Simulation summary

tetragonal Cu3Ti2 (001) surface (I4/mmm), terminated by Cu over Ti by r2SCAN → surface energy γ 1.99 J/m^2
orthorhombic CCo2PSc (001) surface (Cmcm), terminated by a half-occupied layer of ScP over Co by r2SCAN → surface energy γ 2.24 J/m^2
monoclinic BMgNaO3 (001) surface (C2/c) by r2SCAN → surface energy γ 1.16 J/m^2
tetragonal AlAuTa2 (110) surface (P4/mmm), 6.0 Å film by HSE06 (remark: doubtful: it includes the strain energy of another functional's geometry) → surface energy γ 2.33 J/m^2
orthorhombic Al6Ca2Cu3Zn8 (100) surface (Cmcm) by r2SCAN → surface energy γ 1.16 J/m^2
trigonal AsBeHSr (11-20) surface (P3m1), 9.9 Å film by r²SCAN+D3(BJ) → surface energy γ 1.01 J/m^2
AgBi2O2(PO4) (P21), (100) surface by r²SCAN+rVV10 → surface energy γ 0.68 J/m^2
monoclinic Ba4Ca2Sr3 (100) surface (C2/m), 9.0 Å film by PBEsol → surface energy γ 0.47 J/m^2